Calculations on HfZrNbN3 (space group P6_3mc, hexagonal) with PET-OMat-S (machine-learned potential) yield a conventional cell volume of 138.5 Å³ and a number of atoms in the cell of 12.
With DFT (LDA), we obtain for Cs2Ge2I3Br3 (space group Cm, monoclinic) a volume of the unit cell of 704.9 Å³ and a number of atoms in the cell of 20.
With HSE12, we obtain for Cu2Cr3SbS8 (space group R-3m, rhombohedral) a volume of the unit cell (hexagonal axes, Z = 3) of 759.6 Å³.
With hybrid DFT (HSE06), we obtain for Fe2CoIr6 (space group P-31m, trigonal) (remark: doubtful) a unit cell volume of 122.3 Å³, a number of formula units Z of 1 and a volume per atom of 13.59 Å³.